Computed values

Ta4ZnC2P in No. 187 by r2SCAN → elastic constant (C11) 383 GPa, elastic constant (C12) 108 GPa, elastic constant (C13) 138 GPa, elastic constant (C33) 331 GPa, elastic constant (C44) 156 GPa